[r²SCAN+rVV10 shifted to the HSE06 gap] C₂₄H₃₈N₈O₈ (space group P1̄, #2): n (λ = 589 nm, E at 28° to a) = 1.60, 589 nm refractive index along an indicatrix axis inclined at 12° to b = 1.70, principal refractive index at 589 nm (axis inclined 24° to c) = 1.80
[r²SCAN+rVV10 shifted to the HSE06 gap] Li₂SrSiTe₄ (space group I4̄2m, #121): refractive index perpendicular to the c axis at 589 nm = 2.81, refractive index along the c axis at 589 nm = 2.71